{"compound": "trigonal CaVZnF6", "space_group": "P312", "method": "CAM-B3LYP", "remark": "another spin order may be lower", "net magnetic moment [μB per formula unit]": 3.00}
{"compound": "hexagonal Fe7C3", "method": "DFT-r2SCAN", "net magnetic moment [μB per formula unit]": 14.89}
{"compound": "monoclinic La24BiIn7O48", "space_group": "Cm", "method": "r2SCANh", "net moment [μB per formula unit]": 0.00}
{"compound": "orthorhombic TlMnCl3", "space_group": "Pnma", "method": "HSE12s", "remark": "other calculations of this phase find no net moment", "net moment per formula unit [μB]": 5.0}
{"compound": "LuTiO3", "space_group": "Pnma", "method": "r2SCAN+U", "net moment per formula unit [μB]": 1.0}
{"compound": "rhombohedral CoMn2TiO6", "space_group": "R3", "method": "DFT-HSE06", "magnetic moment per formula unit [μB]": 5.0}
{"compound": "trigonal MoVS3Se", "space_group": "P3m1", "method": "PBEsol+SOC", "net magnetic moment per formula unit [μB]": 0.71}
{"compound": "orthorhombic GdW2BSi", "space_group": "Cmcm", "method": "PBE+U", "net moment per formula unit [μB]": 0.00}